1. tetragonal Ga3BP4 [P-4m2], +2.25% biaxial (001) strain at constant perpendicular cell length: r2SCAN lowest optical phonon at the zone centre (negative if imaginary) 96.48 cm⁻¹
2. trigonal Fe2Co [P-3m1], +3% biaxial (0001) strain at constant perpendicular cell length: r2SCAN lowest optical phonon at the zone centre (negative if imaginary) 192.6 cm⁻¹
3. orthorhombic Sc4Nb3Se [Cmmm]: MACE-MPA-0 (machine-learned potential) lowest optical phonon at the zone centre (negative if imaginary) -88.49 cm⁻¹
4. rhombohedral ordered CdS0.25Se0.25Te0.5 [R3m]: r2SCAN lowest optical phonon at the zone centre (negative if imaginary) 23.89 cm⁻¹
5. rhombohedral ordered InP0.8Sb0.2 [R3m]: PBEsol lowest optical phonon at the zone centre (negative if imaginary) 28.18 cm⁻¹
6. monoclinic BaAg2TiF8 [P2/m], (100) plane strained biaxially by +1.5%: r2SCAN lowest optical phonon at the zone centre (negative if imaginary) 30.54 cm⁻¹, mean electronic relative permittivity 2.717, long-wavelength refractive index (mean over directions) 1.648
7. LaRhAs [I41md], -0.75% biaxial strain in the (001) plane: HSE06 lowest optical phonon at the zone centre (negative if imaginary) 68.55 cm⁻¹
8. Ruddlesden-Popper Ba2ZrO4, [110]–[001] shear strain: +2.25%: PBEsol lowest optical phonon at the zone centre (negative if imaginary) 77.98 cm⁻¹
9. monoclinic K2PdMg2Cl8 [C2/m]: r2SCAN lowest optical phonon at the zone centre (negative if imaginary) -88.58 cm⁻¹
10. trigonal ordered GaTe0.125Se0.875 [P3m1], uniaxially strained by +1.5% along [11-20], zero transverse strain: PET-MAD-S 1.6+D3(BJ) (machine-learned potential) lowest optical phonon at the zone centre (negative if imaginary) 11.85 cm⁻¹
11. Pt5Cu [P-62m]: MEAM (force field) lowest optical phonon at the zone centre (negative if imaginary) 78.92 cm⁻¹
12. trigonal Be3SnS2Te2 [P3m1], 6 GPa: PBEsol lowest optical phonon at the zone centre (negative if imaginary) 31.41 cm⁻¹
13. orthorhombic Ta4IrMg3 [Pmmm]: PBEsol (remark: doubtful: it relaxed to a cell whose proportions differ from the given one's by over 8%) lowest optical phonon at the zone centre (negative if imaginary) 55.97 cm⁻¹
14. tetragonal Na2TcFCl5 [I4mm]: SevenNet-0 (machine-learned potential) (remark: doubtful: it relaxed to a cell whose proportions differ from the given one's by over 8%) lowest optical phonon at the zone centre (negative if imaginary) -61.06 cm⁻¹
15. orthorhombic ordered TlOCl0.5I0.5 [Pmm2], (001) plane strained biaxially by +2.4%: rVV10 lowest optical phonon at the zone centre (negative if imaginary) 26.49 cm⁻¹
16. tetragonal Cu3SbSe4 [I-42m]: r2SCAN lowest optical phonon at the zone centre (negative if imaginary) 60.38 cm⁻¹, mean lattice thermal conductivity at 300 K 4.737 W/(m K), lattice thermal conductivity across the c axis at 300 K 4.949 W/(m K), lattice thermal conductivity along the c axis at 300 K 4.312 W/(m K), mean lattice thermal conductivity at 300 K with a single isotope of each element 4.774 W/(m K); vs observed: thermal conductivity 3 W/(m K) (stannite type, 298 K), thermal conductivity 3.11 W/(m K) (300 K, total), thermal conductivity 3 W/(m K)
17. tetragonal ordered Cs0.25K0.25Na0.5ZnP [I4mm]: PET-OMAD-S (machine-learned potential) lowest optical phonon at the zone centre (negative if imaginary) 66.47 cm⁻¹
18. tetragonal zinc titanium nitride (ZnTiN2) [I-42d]: PBEsol lowest optical phonon at the zone centre (negative if imaginary) 151.6 cm⁻¹, mean electronic relative permittivity 8.173, long-wavelength refractive index (mean over directions) 2.859, birefringence (extraordinary less ordinary index) 0.096
19. LiI [P-3m1], -0.5% uniaxial strain along [1-100]: HSE06+D3 lowest optical phonon at the zone centre (negative if imaginary) 44.55 cm⁻¹
20. monoclinic Ag3Cd2BiO6 [C2/m]: PBEsol lowest optical phonon at the zone centre (negative if imaginary) 31.53 cm⁻¹
21. rock-salt lead(II) selenide [Fm-3m], [001]–[110] shear strain: +1.8%: LDA lowest optical phonon at the zone centre (negative if imaginary) 33.74 cm⁻¹
22. monoclinic CsGaSe2 [C2/c], 0.5 GPa: PBEsol lowest optical phonon at the zone centre (negative if imaginary) 27.94 cm⁻¹, mean electronic relative permittivity 4.756, long-wavelength refractive index (mean over directions) 2.181
23. Ti2CuAl3 [R-3m]: HSE06 lowest optical phonon at the zone centre (negative if imaginary) 117.2 cm⁻¹
24. trigonal HfNb2S6 [P-31m]: rVV10 lowest optical phonon at the zone centre (negative if imaginary) 85.31 cm⁻¹
25. tetragonal TaRhNi2 [I4/mmm]: HSE06 lowest optical phonon at the zone centre (negative if imaginary) 137.0 cm⁻¹
26. orthorhombic ordered Ga0.25Al0.75Sb0.75As0.25 [Pmm2], (100) plane strained biaxially by -0.75%: SevenNet-l3i5 (machine-learned potential) lowest optical phonon at the zone centre (negative if imaginary) 56.43 cm⁻¹
27. tetragonal Cd5OSe4 [I-4m2], at the lattice parameters of Cd5OS4: HSE06 lowest optical phonon at the zone centre (negative if imaginary) 14.24 cm⁻¹
28. tetragonal HfTiZrSn [P4mm]: PBEsol lowest optical phonon at the zone centre (negative if imaginary) 129.8 cm⁻¹
29. trigonal ZrTi2Pt3Si3 [P3m1], (0001) plane strained biaxially by -1%: r2SCAN lowest optical phonon at the zone centre (negative if imaginary) 76.87 cm⁻¹, mean electronic relative permittivity 15.92, long-wavelength refractive index (mean over directions) 3.990
30. trigonal ordered Ga0.5In0.5As0.5Sb0.5 [P3m1], (11-20) plane strained biaxially by +1.5%: r2SCAN lowest optical phonon at the zone centre (negative if imaginary) 27.89 cm⁻¹
31. orthorhombic Fe2NiPd [Cmmm], at the lattice parameters of Fe2PtPd: PBEsol lowest optical phonon at the zone centre (negative if imaginary) 97.92 cm⁻¹
32. orthorhombic NiPd5 [Cmmm]: PET-OMat-S (machine-learned potential) lowest optical phonon at the zone centre (negative if imaginary) 117.2 cm⁻¹